Computed values

Crystal; Symmetry; Functional; Remark; Result
Rh3Ti2Hf3; Immm; r2SCAN; -; "principal component of the electric field gradient at the titanium site -2.16 ×10²¹ V/m²; Ti-site field-gradient asymmetry parameter 0.16; size of the Ti NMR quadrupolar coupling C_Q 12.9 MHz; Ti NQR frequency ν_NQR (highest line) 2.76 MHz"
AlCdLiF6; P-6c2; r²SCAN+rVV10; -; net magnetization 0.00 Bohr magnetons per atom
CrTi2P3O12; C2/c; r²SCAN+U; "has imaginary modes; without LO-TO splitting"; maximum zone-center phonon frequency (no LO-TO splitting) 1074 cm⁻¹
Mo5Ge3; P63/mcm; BLYP; -; heat of formation 0.16 eV per atom